{"formula": "CoMn2Po3", "sg": "P6_3/mmc", "xc": "r2SCAN", "calculated energy band gap [eV]": 0.00}
{"formula": "Zn2LaBa", "sg": "P4/mmm", "xc": "r2SCAN", "magnitude of the La quadrupole coupling constant [MHz]": 38.3, "highest nuclear quadrupole resonance frequency of lanthanum [MHz]": 8.22, "electric field gradient (EFG) V_zz at zinc nuclei [×10²¹ V/m²]": -1.14, "η of the EFG at Zn": 0.00, "magnitude of the Zn quadrupole coupling constant [MHz]": 3.36, "highest nuclear quadrupole resonance frequency of zinc [MHz]": 1.01}